First-principles data

Compound & Space group & Theory & Result \\
\hline
ScCu6Al6 & Immm & DFT-r2SCAN & shear modulus G 84.4 GPa; Young's modulus 208 GPa; lateral contraction ratio ν 0.23; mass density 5.43 g/cm3; bulk modulus −V(∂P/∂V) 129 GPa; universal anisotropic index 0.13 \\
Au$_2$SrS$_2$ & I4$_1$/amd, #141 & r²SCAN+rVV10 & shear modulus G 15.0 GPa; Young's modulus 40.6 GPa; lateral contraction ratio ν 0.35; mass density 7.64 g/cm3; bulk modulus −V(∂P/∂V) 43.5 GPa; universal anisotropic index 2.2 \\
MgYPTe & Pnma, #62 & r²SCAN+rVV10 & shear modulus G 38 GPa; Young's modulus 95 GPa \\
Mo$_3$WN$_8$ & P$\bar{6}$m2, #187 & DFT-r2SCAN & shear modulus G 223 GPa; Young's modulus 554 GPa \\
Ni6AlGe & P4/mmm & DFT-r2SCAN & shear modulus G 105 GPa; Young's modulus 269 GPa \\
Al$_3$Ta & C2/m, #12 & DFT-r2SCAN & shear modulus G 48 GPa; Young's modulus 127 GPa \\
MnMgTe$_2$ & P$\bar{4}$m2, #115 & DFT-r2SCAN & shear modulus G 13 GPa; Young's modulus 35 GPa \\
Ti$_4$FeMgO$_{10}$ & Amm2, #38 & r²SCAN+U & shear modulus G 72 GPa; Young's modulus 191 GPa \\
WZnB$_4$C$_{16}$N$_{16}$ & P$\bar{3}$m1, #164 & r²SCAN+rVV10 & shear modulus G 9 GPa; Young's modulus 24 GPa \\
VCaSiO$_5$ & P2$_1$/c, #14 & r²SCAN+U & shear modulus G 69 GPa; Young's modulus 177 GPa \\
Ga$_4$CrV$_4$ & I4/mmm, #139 & DFT-r2SCAN & shear modulus G 68.2 GPa; Young's modulus 175 GPa; lateral contraction ratio ν 0.28; mass density 7.07 g/cm3; bulk modulus −V(∂P/∂V) 134 GPa; universal anisotropic index 1.0 \\
HfTb$_3$S$_6$ & P2$_1$/m, #11 & r²SCAN+rVV10 & shear modulus G 56 GPa; Young's modulus 142 GPa \\
Ir$_2$RuSc$_8$ & C2/m, #12 & DFT-r2SCAN & shear modulus G 22.3 GPa; Young's modulus 62.1 GPa; lateral contraction ratio ν 0.39; mass density 6.32 g/cm3; bulk modulus −V(∂P/∂V) 93.8 GPa; universal anisotropic index 1.6 \\
Au$_2$ZnF$_8$ & P2$_1$/c, #14 & DFT-r2SCAN & shear modulus G 15.7 GPa; Young's modulus 39.1 GPa; lateral contraction ratio ν 0.25; mass density 6.58 g/cm3; bulk modulus −V(∂P/∂V) 24.3 GPa; universal anisotropic index 1.4 \\
In$_4$AgCa & Cmcm, #63 & DFT-r2SCAN & shear modulus G 20.4 GPa; Young's modulus 54.1 GPa; lateral contraction ratio ν 0.32; mass density 6.79 g/cm3; bulk modulus −V(∂P/∂V) 51.3 GPa; universal anisotropic index 0.61 \\
Nb$_6$Ba$_5$O$_{18}$ & P4/mmm, #123 & DFT-r2SCAN & shear modulus G 105 GPa; Young's modulus 266 GPa \\